First-principles data

compound	symmetry	method	remark	magnetic moment [μB per formula unit]
PdAuF5	C2/c	r²SCAN	-	0.00
Pt2HfTe2	R-3m	optB88-vdW	-	0.00
CaNiGeN	No. 129	r²SCAN	-	0.00
Sb$_{2}$O$_{2}$ClF	No. 8	HSE06+D3	-	0.00
cobalt manganese molybdenum oxide CoMnMoO$_{6}$	No. 102	r2SCAN+rVV10	-	0.00
Cd$_{15}$AlGe$_{15}$BiAs$_{32}$	No. 1	HSEsol	-	0.00
NaBO$_{2}$	No. 167	r²SCAN	-	0.00
SbAsTe$_{3}$	No. 160	r2SCAN+D4	-	0.00
lanthanum erbium lithium silicide LaErLi$_{2}$Si$_{2}$	No. 164	r²SCAN	another spin order may be lower	3.03
Hf2Zr3Nb3N8	Im-3m	r²SCAN	the magnetic order is undecided	0.00
tungsten iron sulfide W$_{3}$FeS$_{4}$	No. 2	PBEsol	another spin order may be lower	3.35
cobalt nickel germanide CoNi$_{3}$Ge$_{4}$	No. 6	r²SCAN	the magnetic order is undecided	0.00
Sr2Mg2Ta3Fe2Ni2Sb5S2	I-4m2	r²SCAN	-	0.00
KSiB$_{3}$	No. 166	r2SCAN+rVV10	-	0.00
tungsten molybdenum telluride W$_{2}$MoTe$_{4}$	No. 2	r2SCAN+rVV10	-	0.00
Mg-Ir-Al compound Mg$_{2}$Ir$_{2}$Al	No. 139	r²SCAN	-	0.00
Cs$_{2}$ReFBr$_{5}$	No. 107	r²SCAN	not the ground state	3.00
hafnium cobalt germanide HfCoGe	No. 62	r²SCAN	-	0.92
Zr2CO2	P-3m1	r²SCAN	-	0.00
rock-salt ErSb	No. 225	revPBE	other calculations of this phase find no net moment	2.64
rubidium lithium chromium bromide Rb$_{2}$LiCrBr$_{6}$	No. 164	r2SCAN+rVV10	-	0.00
strontium copper iridium oxide Sr$_{2}$Cu$_{2}$IrO$_{5}$	No. 64	r²SCAN	-	0.49
niobium selenide NbSe$_{3}$	No. 11	revPBE	it relaxed far from the starting structure	0.00
BaNi2Si4	I4/mmm	r²SCAN	-	0.00